First-principles data

Compound & Space group & System & Functional & Result \\
\hline
Ge2 Rh2 Sm1(100) surface & P4/nmm & - & r²SCAN & electron work function 4.09 eV \\
MnMgF$_{4}$ & P2$_{1}$/c, #14 & evaluated at temperature T = 300 K & r2SCAN+U & phonon frequency below which 50% of the heat is carried 82 cm^-1; phonon frequency below which 90% of the heat is carried 244 cm^-1 \\
Pd$_{2}$Au & Immm, #71 & - & PET-OMAD-S (machine-learned potential) & average volume per atom 15.3 Å³ per atom \\
AgYSrTe$_{3}$ & P2$_{1}$/m, #11 & - & HSE06 & calculated E$_{gap}$ 1.23 eV \\